- NbScC$_{2}$ [R-3m]: PBEsol cell volume (hexagonal axes, 12 atoms) 137.8 Å³
- ZnCdCa$_{2}$S$_{4}$ [I-42m]: r2SCAN cell volume V 421.4 Å³, number of formula units Z 2
- SrCaHfNbO6 [F-43m]: SevenNet-l3i5 (machine-learned potential) unit cell volume (Z = 4) 550.2 Å³
- IrScLiSb [F-43m]: HSE06 volume of the conventional unit cell 260.8 Å³, number of atoms in the cell 16
- NbHf$_{2}$N$_{3}$ [C2/m]: r2SCAN unit-cell volume 272.2 Å³, number of atoms in the cell 24
- Zn$_{4}$CdS$_{4}$Te [Cm]: PET-MAD-S 1.6 (machine-learned potential) cell volume V 447.7 Å³, number of formula units Z 2
- Hf$_{2}$SnO$_{6}$ [C222]: MACE-MPA-0+D3(BJ) (machine-learned potential) unit-cell volume 439.2 Å³, number of formula units Z 2, volume per atom 24.40 Å³
- TiBr$_{2}$ (titanium dibromide) [P-3m1]: HSE06 conventional cell volume (3 atoms) 93.33 Å³
- NbHTe$_{2}$ [R3m]: optB86b-vdW unit cell volume (hexagonal axes, Z = 3) 244.0 Å³
- Au$_{3}$W [P6$_{3}$/mmc]: PET-OMat-S (machine-learned potential) cell volume V 139.4 Å³, number of atoms in the cell 8
- Cs2NaTmBr6 [Fm-3m]: r2SCAN+rVV10 unit cell volume 1382 Å³, number of atoms in the cell 40, volume per atom 34.55 Å³
- Ga$_{2}$In$_{2}$PAs$_{3}$ [P3m1]: PET-MAD-S 1.6 (machine-learned potential) cell volume 199.8 Å³, number of formula units Z 1